Calculated properties

Formula	Symmetry	Functional	Result
LaMgPt2Si2	P-3m1	r²SCAN	electrons per atom (filled shells, La 5d) 2.1; band centre from the Fermi level (filled shells, La 5d) -2.58 eV; electrons per atom (filled shells, La 4f) 0.2; band centre from the Fermi level (filled shells, La 4f) -1.95 eV; electrons per atom (filled shells, Pt 5d) 9.0; band centre from the Fermi level (filled shells, Pt 5d) -3.97 eV
Zr2NbGe6	C222	r²SCAN	electrons per atom (filled shells, Zr 4d) 3.2; band centre from the Fermi level (filled shells, Zr 4d) -2.18 eV; electrons per atom (filled shells, Nb 4d) 4.4; band centre from the Fermi level (filled shells, Nb 4d) -2.11 eV; electrons per atom (filled shells, Ge 4s) 1.4; band centre from the Fermi level (filled shells, Ge 4s) -8.26 eV
Na2AgCrCl6	P21/c	r²SCAN+U	electrons per atom (filled shells, Ag 4d) 9.9; band centre from the valence band top (filled shells, Ag 4d) -1.61 eV; electrons per atom (filled shells, Cr 3d) 4.4; band centre from the valence band top (filled shells, Cr 3d) -2.48 eV; electrons per atom (filled shells, Cl 3p) 5.6; band centre from the valence band top (filled shells, Cl 3p) -2.36 eV
CuGaZrS3	Cmcm	r²SCAN	electrons per atom (filled shells, S 3p) 4.7; band centre from the valence band top (filled shells, S 3p) -3.53 eV
Ca3Ir2In3	Pnma	r²SCAN	electrons per atom (filled shells, Ir 5d) 8.4; band centre from the Fermi level (filled shells, Ir 5d) -2.18 eV; electrons per atom (filled shells, In 5s) 1.4; band centre from the Fermi level (filled shells, In 5s) -5.75 eV; electrons per atom (filled shells, In 5p) 2.5; band centre from the Fermi level (filled shells, In 5p) -2.43 eV
Ruddlesden–Popper Sr4Ru3O10	Cmce	r²SCAN	electrons per atom (filled shells, Ru 4d) 5.9; band centre from the Fermi level (filled shells, Ru 4d) -4.17 eV; electrons per atom (filled shells, O 2p) 5.1; band centre from the Fermi level (filled shells, O 2p) -4.34 eV
Y4Co2InGe4	C2/m	r²SCAN	electrons per atom (filled shells, Y 4d) 2.2; band centre from the Fermi level (filled shells, Y 4d) -2.41 eV; electrons per atom (filled shells, Co 3d) 7.9; band centre from the Fermi level (filled shells, Co 3d) -1.98 eV; electrons per atom (filled shells, In 5s) 1.1; band centre from the Fermi level (filled shells, In 5s) -5.95 eV
TiNb4Zn	P4/mmm	r²SCAN	electrons per atom (filled shells, Ti 3d) 2.8; band centre from the Fermi level (filled shells, Ti 3d) -1.14 eV; electrons per atom (filled shells, Nb 4d) 4.4; band centre from the Fermi level (filled shells, Nb 4d) -1.66 eV; electrons per atom (filled shells, Zn 3d) 9.9; band centre from the Fermi level (filled shells, Zn 3d) -7.18 eV
HfTi3CN3	Pm-3m	r²SCAN	electrons per atom (filled shells, Hf 5d) 2.3; band centre from the Fermi level (filled shells, Hf 5d) -5.19 eV; electrons per atom (filled shells, Ti 3d) 2.5; band centre from the Fermi level (filled shells, Ti 3d) -3.81 eV; electrons per atom (filled shells, C 2p) 3.4; band centre from the Fermi level (filled shells, C 2p) -3.85 eV
VPd9Sb2	P4/mmm	r²SCAN	electrons per atom (filled shells, Sb 5p) 3.1; band centre from the Fermi level (filled shells, Sb 5p) -4.98 eV
TiNbPd2	Pmmm	r²SCAN	electrons per atom (filled shells, Ti 3d) 2.8; band centre from the Fermi level (filled shells, Ti 3d) -1.73 eV; electrons per atom (filled shells, Nb 4d) 4.3; band centre from the Fermi level (filled shells, Nb 4d) -2.22 eV; electrons per atom (filled shells, Pd 4d) 9.2; band centre from the Fermi level (filled shells, Pd 4d) -3.77 eV
Rh3Ir2Cu	P4/mmm	r²SCAN	electrons per atom (filled shells, Rh 4d) 8.2; band centre from the Fermi level (filled shells, Rh 4d) -3.14 eV; electrons per atom (filled shells, Ir 5d) 7.8; band centre from the Fermi level (filled shells, Ir 5d) -3.85 eV; electrons per atom (filled shells, Cu 3d) 9.7; band centre from the Fermi level (filled shells, Cu 3d) -2.71 eV
Mg2Pd3Ga9	C2/c	r²SCAN	electrons per atom (filled shells, Pd 4d) 9.3; band centre from the Fermi level (filled shells, Pd 4d) -4.02 eV; electrons per atom (filled shells, Ga 4s) 1.2; band centre from the Fermi level (filled shells, Ga 4s) -6.36 eV; electrons per atom (filled shells, Ga 4p) 2.2; band centre from the Fermi level (filled shells, Ga 4p) -3.89 eV
C14H12N2O10Zn	P21/c	r²SCAN+rVV10	electrons per atom (filled shells, C 2p) 2.5; band centre from the valence band top (filled shells, C 2p) -5.34 eV; electrons per atom (filled shells, O 2p) 4.8; band centre from the valence band top (filled shells, O 2p) -3.53 eV
Na7NbP4	Pmn21	r²SCAN	electrons per atom (filled shells, Nb 4d) 4.1; electrons per atom (filled shells, P 3p) 4.4; band centre from the valence band top (filled shells, P 3p) -1.45 eV
C12H8Br2N4Ni	Pnnm	r²SCAN+rVV10	electrons per atom (filled shells, Ni 3d) 8.4; band centre from the valence band top (filled shells, Ni 3d) -1.90 eV; electrons per atom (filled shells, C 2p) 2.6; band centre from the valence band top (filled shells, C 2p) -5.53 eV; electrons per atom (filled shells, N 2p) 3.5; band centre from the valence band top (filled shells, N 2p) -4.46 eV
C9H9Br2CuN2	C2/m	r²SCAN+rVV10	electrons per atom (filled shells, C 2p) 2.7; band centre from the valence band top (filled shells, C 2p) -6.53 eV; electrons per atom (filled shells, Br 4p) 5.6; band centre from the valence band top (filled shells, Br 4p) -2.99 eV
DyNiGe2	Immm	r²SCAN	electrons per atom (filled shells, Ge 4p) 2.9; band centre from the Fermi level (filled shells, Ge 4p) -3.44 eV
NaBiIn4S8	R3m	r²SCAN+rVV10	electrons per atom (filled shells, Bi 6s) 1.9; band centre from the valence band top (filled shells, Bi 6s) -9.43 eV; electrons per atom (filled shells, Bi 6p) 2.1; electrons per atom (filled shells, In 5s) 0.9; band centre from the valence band top (filled shells, In 5s) -6.24 eV; electrons per atom (filled shells, In 5p) 1.5
C15H14N3O2Pd	P-1	r²SCAN+rVV10	electrons per atom (filled shells, N 2p) 3.1; band centre from the valence band top (filled shells, N 2p) -5.65 eV; electrons per atom (filled shells, H 1s) 0.7; band centre from the valence band top (filled shells, H 1s) -6.19 eV; electrons per atom (filled shells, Pd 4d) 8.9; band centre from the valence band top (filled shells, Pd 4d) -1.80 eV
Sr2Cu2AsP	P-6m2	r²SCAN	electrons per atom (filled shells, Cu 3d) 9.8; band centre from the Fermi level (filled shells, Cu 3d) -3.51 eV; electrons per atom (filled shells, As 4s) 1.7; band centre from the Fermi level (filled shells, As 4s) -11.47 eV; electrons per atom (filled shells, As 4p) 4.7; band centre from the Fermi level (filled shells, As 4p) -3.28 eV
Dy2O2S	P-3m1	r²SCAN	electrons per atom (filled shells, Dy 5d) 1.4; band centre from the valence band top (filled shells, Dy 5d) -2.99 eV; electrons per atom (filled shells, O 2p) 4.9; band centre from the valence band top (filled shells, O 2p) -2.69 eV; electrons per atom (filled shells, S 3p) 4.8; band centre from the valence band top (filled shells, S 3p) -1.54 eV
Ti2PdIn	P21/m	r²SCAN	electrons per atom (filled shells, Ti 3d) 2.9; band centre from the Fermi level (filled shells, Ti 3d) -1.51 eV; electrons per atom (filled shells, Pd 4d) 9.2; band centre from the Fermi level (filled shells, Pd 4d) -3.45 eV; electrons per atom (filled shells, In 5s) 1.2; band centre from the Fermi level (filled shells, In 5s) -6.23 eV
Gd2CoSi2	C2/m	r²SCAN	electrons per atom (filled shells, Gd 5d) 2.3; band centre from the Fermi level (filled shells, Gd 5d) -2.21 eV; electrons per atom (filled shells, Gd 4f) 7.0; band centre from the Fermi level (filled shells, Gd 4f) -4.84 eV; electrons per atom (filled shells, Co 3d) 7.9; band centre from the Fermi level (filled shells, Co 3d) -1.93 eV